Computed values

We ran r²SCAN on CuGaMo₂O₈ (No. 15) and found that its heat of formation is -1.90 eV/atom.